Simulation summary

Within r2SCAN+D3(BJ), C₁₂H₈AgN₅O₃ (C2) (under 1.5 GPa) is found to have a conduction-band effective mass of 2.06 mₑ.
ScB₃N₄ (Amm2) was studied in GFN1-xTB (tight binding) (remark: doubtful), where its conduction-band effective mass equals 9.27 mₑ.
Within PBEsol+D3, BiI₂Br (P1) is found to have a conduction-band effective mass of 0.60 mₑ.
ordered PbS₀.₂Se₀.₄Te₀.₄ (R3m) was studied in DFT (LDA) (remark: doubtful: the gap is so narrow that the bands may be inverted), where its conduction-band effective mass equals 0.10 mₑ.
SrYAuTe3 (Pnma) was studied in r2SCAN+rVV10, where its conduction-band effective mass equals 0.62 mₑ.
LaYO₂Br₂ (P4mm) was studied in r2SCAN+rVV10, where its conduction-band effective mass equals 0.97 mₑ.
RbMgCuSe₂ (Cmme) was studied in hybrid DFT (HSE06), where its conduction-band effective mass equals 0.43 mₑ.
Within DFT (r2SCAN), Tl₂F₃ (C2/m) is found to have a conduction-band effective mass of 0.76 mₑ.
Cs₁₀AgAuO₄Te₂ (I4/mmm) was studied in DFT (r2SCAN) (remark: doubtful), where its conduction-band effective mass equals 0.62 mₑ.
SrBi₂O₄ (R3̄m) was studied in r2SCAN+rVV10, where its conduction-band effective mass equals 1.60 mₑ.
Within r2SCAN+rVV10, InCl₅ (P2/m) is found to have a conduction-band effective mass of 0.74 mₑ.
Cm₂GeCl₂ (P3̄m1) was studied in r2SCAN+rVV10, where its conduction-band effective mass equals 0.36 mₑ.
Within DFT (r2SCAN), HoPS₄ (I4₁/acd) is found to have a conduction-band effective mass of 1.70 mₑ.
C₁₄H₁₃N₅O₅S (P1̄) was studied in r2SCAN+rVV10, where its conduction-band effective mass equals 36.00 mₑ.
NbBr₃F₆ (P1̄) was studied in r2SCAN+rVV10, where its conduction-band effective mass equals 4.10 mₑ.
Within DFT (r2SCAN), SrHfWO₆ (P3̄1c) is found to have a conduction-band effective mass of 2.40 mₑ.
KCoZrS3 (Cmcm) was studied in DFT (r2SCAN), where its conduction-band effective mass equals 1.10 mₑ.
2H-ScCuO₂ was studied in HLE17, where its conduction-band effective mass equals 1.56 mₑ.
Na2CuNbS4 (P-42m) was studied in r2SCAN+rVV10, where its conduction-band effective mass equals 1.90 mₑ.
Y₂Ge₂O₇ (P1̄) was studied in DFT (r2SCAN), where its conduction-band effective mass equals 0.49 mₑ.
Within DFT (r2SCAN), ordered Rb₀.₅Li₁.₅S (C2/m) is found to have a conduction-band effective mass of 0.41 mₑ.
Within rVV10, ordered Al₀.₂₅Sc₀.₂₅In₀.₅N (Cmmm) is found to have a conduction-band effective mass of 0.16 mₑ.
Within rev-vdW-DF2, Y2CBrCl (Cm) (Cm order) (remark: doubtful) is found to have a conduction-band effective mass of 0.50 mₑ.
Within r2SCAN+rVV10, Cs3Ge2Br9 (P3m1) is found to have a conduction-band effective mass of 0.58 mₑ.